Simulation summary

formula & symmetry & theory & result \\
\hline
KCdScTe$_3$ & Cmcm, orthorhombic & DFT-PBEsol & unit cell volume (24 atoms) 752.9 Å³ \\
Ga$_6$As$_3$Sb$_2$Bi & C2/m, monoclinic & DFT-PBEsol & unit cell volume (24 atoms) 511.2 Å³; volume per atom 21.30 Å³ \\